First-principles data

YRhBi (Pnma) | DFT (r2SCAN) | unit-cell volume 269.2 Å³ | number of atoms in the cell 12
CoCrO₄H₂ (P-3m1) | r²SCAN+U | unit-cell volume 64.16 Å³ | number of formula units Z 1